formula	space group	theory	remark	magnetic moment [μB/formula unit]
lakargiite (calcium zirconium trioxide)	-	DFT (PBE)	-	0.00
BaCo2MnO6	R-3	r2SCAN+U	the magnetic order is undecided	3.0
Tl2MnBr2Cl4	I4/mmm	GAM	another spin order may be lower	3.00
Ba2Cu3O4F2	I4/mmm	r2SCAN+U	-	1.00
Ca6Pd2Zn	P-62m	DFT (PBEsol)	-	0.00
barium hexafluorophosphate	P-1	rev-vdW-DF2	-	0.00
TlCrAsO6	C2	r2SCAN+U	the magnetic order is undecided	2.00
RbPb2Ta3O10	Amm2	r2SCAN meta-GGA	-	0.00
platinum digermanide	Pnnm	r2SCAN meta-GGA	-	0.00
Mn2AlB	P-6m2	r2SCAN meta-GGA	-	0.00
weberite lead pyroantimonate	Ima2	r2SCANh	-	0.00
CaHf2Se4	P2/m	r2SCAN+rVV10	-	0.00